{"compound": "ScIrF6", "space_group": "R-3", "system": "electron carriers", "method": "HSE06 with spin–orbit coupling", "highest power factor over relaxation time (300 K) [×10¹⁰ W/(m K² s)]": 38, "highest power factor over relaxation time (600 K) [×10¹⁰ W/(m K² s)]": 66, "highest power factor over relaxation time (900 K) [×10¹⁰ W/(m K² s)]": 81}
{"compound": "TaW2", "space_group": "Cmcm", "method": "r2SCAN", "nearest neighbours (W–W) [Å]": 2.71, "nearest neighbours (Ta–W) [Å]": 2.77}
{"compound": "CuCoPdO4", "space_group": "Imma", "system": "at a temperature of 300 K", "method": "r2SCAN+U", "lattice thermal conductivity within one 100 nm grain (a) [W/(m K)]": 9.6, "lattice thermal conductivity within one 100 nm grain (b) [W/(m K)]": 10, "lattice thermal conductivity within one 100 nm grain (c) [W/(m K)]": 8.9}
{"compound": "C10H6Cu2N4", "space_group": "C2/c", "method": "r2SCAN+rVV10", "energy above hull [meV/atom]": 284, "cohesive energy [eV/atom]": 5.25, "density [g/cm³]": 2.09}
{"compound": "PdPtAu", "space_group": "P3m1", "method": "r2SCAN", "energy of formation [eV per atom]": -0.01}
{"compound": "Ta2ReS2Se4", "space_group": "P3m1", "method": "TPSS", "remark": "doubtful: it includes the strain energy of another functional's geometry", "energy of formation [eV per atom]": -0.60}
{"compound": "a-Ge0.47Te0.31As0.14Sb0.08", "method": "r2SCAN with HSE06's shift", "remark": "a learned potential made the glass", "refractive index at 1550 nm": 4.849}
{"compound": "ZnTe", "system": "substitutional P on the Te site paired with the H interstitial", "method": "HSE06", "metastable transition level above valence band (-1/-2) [eV]": 1.25, "metastable transition level below conduction band (-1/-2) [eV]": 0.99}
{"compound": "IrO3", "space_group": "R-3c", "method": "r2SCAN+D3(BJ)-ATM", "density of states within about 0.2 eV of the Fermi level [states/eV per atom]": 0.451}
{"compound": "NiSnTeO6", "space_group": "P-31c", "method": "r2SCAN+U", "bulk over shear modulus": 1.86, "longitudinal sound speed [km/s]": 7.09, "transverse sound speed [km/s]": 3.97, "mean sound speed [km/s]": 4.41, "Debye temperature [K]": 591, "minimum lattice thermal conductivity [W/(m K)]": 1.7}
{"compound": "Sm3WO6Cl3", "space_group": "P6_3/m", "system": "(11-20) face", "method": "r2SCAN+rVV10", "surface energy [J/m²]": 0.81}
{"compound": "SbAl2NAs2", "space_group": "Imm2", "method": "SevenNet-l3i5 (machine-learned potential)", "energy of formation [eV per atom]": -0.20}
{"compound": "WMoSeS3", "space_group": "P3m1", "system": "electrons", "method": "HSE06 with spin–orbit coupling", "Seebeck coefficient at 600 K (doping 1e+18 per cm³) [μV/K]": -530, "Seebeck coefficient at 600 K (doping 1e+19 per cm³) [μV/K]": -332, "Seebeck coefficient at 600 K (doping 1e+20 per cm³) [μV/K]": -142, "Seebeck coefficient at 600 K (doping 1e+21 per cm³) [μV/K]": -88}
{"compound": "Li8Nb2O9", "space_group": "P-1", "system": "Nb-on-Li antisite, on the 2i (0.29, 0.63, 0.05) site", "method": "r2SCAN with HSE06 band edges", "remark": "further charges may be stable", "unpaired electrons (charge +4)": 0.00, "unpaired electrons (charge +2)": 0.00, "unpaired electrons (charge +1)": 1, "unpaired electrons (charge 0)": 0.00, "unpaired electrons (charge -1)": 1}
{"compound": "Zr4SnC2Sb", "space_group": "P-6m2", "method": "PBEsol", "energy of formation [eV per atom]": -0.89}
{"compound": "HfGeSe4", "space_group": "Cmc2_1", "method": "HSE06", "calculated band gap [eV]": 1.17}
{"compound": "CaSc2S4", "space_group": "Pnma", "system": "electron carriers", "method": "HSE06 with spin–orbit coupling", "highest power factor over relaxation time (300 K) [×10¹⁰ W/(m K² s)]": 4.2, "highest power factor over relaxation time (600 K) [×10¹⁰ W/(m K² s)]": 14, "highest power factor over relaxation time (900 K) [×10¹⁰ W/(m K² s)]": 26}
{"compound": "BaMg2La", "space_group": "Fm-3m", "method": "LDA", "lowest optical phonon at the zone centre (negative if imaginary) [cm⁻¹]": 93.31}
{"compound": "KCu2Se2", "space_group": "I4/mmm", "method": "r2SCAN", "width of hyperbolic range [eV]": 0.42, "mean interband ε2 from 800 to 2500 nm": 3.6}
{"compound": "Pb2ZrNbO6", "space_group": "R3m", "method": "r2SCAN", "lattice constant a [Å]": 5.813, "lattice constant c [Å]": 14.43, "density [g/cm³]": 8.192, "mean distance to the nearest neighbour [Å]": 2.133}
{"compound": "Ho2Pt9Ge3", "space_group": "C2/c", "method": "r2SCAN", "mean Bader charge (Ho) [e]": 1.80, "mean Bader charge (Pt) [e]": -0.64, "mean Bader charge (Ge) [e]": 0.71}
{"compound": "Ge2AsS2", "space_group": "C2/m", "system": "(401) face, S-terminated, with Ge, S, As, Ge, S and Ge beneath", "method": "r2SCAN+rVV10", "work function [eV]": 4.59}
{"compound": "BaAg2TeSe4", "space_group": "I222", "method": "r2SCAN+rVV10", "interband ε2 (0.5 eV)": 3.1, "interband ε2 (0.75 eV)": 4.3, "interband ε2 (1 eV)": 4.7, "interband ε2 (1.25 eV)": 9.4, "interband ε2 (1.5 eV)": 13, "interband ε2 (2 eV)": 10}
{"compound": "WMoIrPt", "space_group": "Pmmm", "method": "r2SCAN", "remark": "metallic, and in good metals electrons carry most of the heat", "electronic thermal conductivity by Wiedemann Franz at 300 K [W/(m K)]": 52, "bulk over shear modulus": 1.74, "longitudinal sound speed [km/s]": 5.61, "transverse sound speed [km/s]": 3.20, "mean sound speed [km/s]": 3.56, "Debye temperature [K]": 430, "minimum lattice thermal conductivity [W/(m K)]": 1.1}